Simulation summary

Formula	Space group	Theory	Result
SrRuF6	R-3m	DFT (r2SCAN)	nearest neighbours (Ru–F) 1.92 Å; nearest neighbours (Sr–F) 2.66 Å
Bi1 In2 Sn1	Pmmn	r²SCAN+rVV10	nearest neighbours (In–Bi) 3.05 Å; nearest neighbours (In–Sn) 3.05 Å
Lu2 Mo3 O12	P-42$_1$m	DFT (r2SCAN)	nearest neighbours (Mo–O) 1.75 Å; nearest neighbours (Lu–O) 2.19 Å
Ge10 Li8 Sm7	Cmmm	DFT (r2SCAN)	nearest neighbours (Ge–Ge) 2.48 Å; nearest neighbours (Li–Ge) 2.55 Å; nearest neighbours (Li–Li) 2.57 Å; nearest neighbours (Sm–Ge) 3.07 Å; nearest neighbours (Li–Sm) 3.10 Å
Ag4 Ca3 Sc1	P4/mmm	DFT (r2SCAN)	nearest neighbours (Sc–Ag) 2.95 Å; nearest neighbours (Ca–Ag) 3.16 Å
Hf8 Ru1 Te6	Pmmn	DFT (r2SCAN)	nearest neighbours (Hf–Ru) 2.63 Å; nearest neighbours (Hf–Te) 2.85 Å
tetragonal AgI	P4/nmm	r²SCAN+rVV10	nearest neighbours (Ag–I) 2.89 Å
Cr1 Nb1 O6 Sc1	P-31c	r²SCAN+U	nearest neighbours (Cr–O) 1.92 Å; nearest neighbours (Nb–O) 1.98 Å; nearest neighbours (Sc–O) 2.14 Å
B5 Ba2 Ru3	C2	DFT (r2SCAN)	nearest neighbours (B–B) 1.66 Å; nearest neighbours (Ru–B) 2.01 Å; nearest neighbours (Ba–B) 2.86 Å
As2 Cd1 Si1	P-4m2	DFT (r2SCAN)	nearest neighbours (Si–As) 2.40 Å; nearest neighbours (Cd–As) 2.61 Å
Cu1 Nb1	Cmcm	DFT (r2SCAN)	nearest neighbours (Cu–Cu) 2.52 Å; nearest neighbours (Nb–Nb) 2.60 Å
Cr1 Mn1 O6 Y1	P-31c	r²SCAN+U	nearest neighbours (Cr–O) 1.86 Å; nearest neighbours (Mn–O) 1.88 Å; nearest neighbours (Y–O) 2.29 Å
CHKN$_4$O	P2$_1$/c	r²SCAN+rVV10	nearest neighbours (N–H) 1.05 Å; nearest neighbours (C–O) 1.26 Å; nearest neighbours (N–N) 1.30 Å; nearest neighbours (K–O) 2.69 Å
In1 O6 Te1 Y1	P-31c	DFT (r2SCAN)	nearest neighbours (Te–O) 1.93 Å; nearest neighbours (In–O) 2.16 Å; nearest neighbours (Y–O) 2.30 Å
Ti3Ni5	P4/mmm	DFT (r2SCAN)	nearest neighbours (Ti–Ni) 2.46 Å
C$_6$H$_4$O$_2$NCl	P-1	r²SCAN+rVV10	nearest neighbours (H–O) 1.01 Å; nearest neighbours (C–H) 1.08 Å; nearest neighbours (C–O) 1.23 Å; nearest neighbours (C–N) 1.32 Å; nearest neighbours (C–C) 1.38 Å; nearest neighbours (C–Cl) 1.74 Å
Ga1 Pd1 Zr2	P4/mmm	DFT (r2SCAN)	nearest neighbours (Zr–Ga) 2.93 Å; nearest neighbours (Zr–Pd) 2.93 Å
Co1 Si1 Sr1	P4/nmm	r²SCAN+rVV10	nearest neighbours (Co–Si) 2.24 Å; nearest neighbours (Sr–Si) 3.17 Å
teepleite (Na$_2$[B(OH)$_4$]Cl)	-	DFT (r2SCAN)	nearest neighbours (H–O) 0.97 Å; nearest neighbours (B–O) 1.48 Å; nearest neighbours (H–Cl) 2.29 Å; nearest neighbours (Na–O) 2.43 Å
As1 Cu2 O4	I4$_1$/amd	r²SCAN+U	nearest neighbours (As–O) 1.71 Å; nearest neighbours (Cu–O) 2.02 Å
Ac3Cu2RhO9	C2/m	DFT (r2SCAN)	nearest neighbours (Cu–O) 1.95 Å; nearest neighbours (Rh–O) 1.96 Å; nearest neighbours (Ac–O) 2.66 Å
Nb2MnPd9	P4/mmm	DFT (r2SCAN)	nearest neighbours (Nb–Pd) 2.69 Å; nearest neighbours (Pd–Pd) 2.75 Å; nearest neighbours (Mn–Pd) 2.78 Å
Na3 Rh3 S8 Ti1	R-3m	DFT (r2SCAN)	nearest neighbours (Rh–S) 2.38 Å; nearest neighbours (Ti–S) 2.45 Å; nearest neighbours (Na–S) 2.84 Å
Li2Pd	P6/mmm	DFT (r2SCAN)	nearest neighbours (Li–Li) 2.44 Å; nearest neighbours (Pd–Pd) 2.68 Å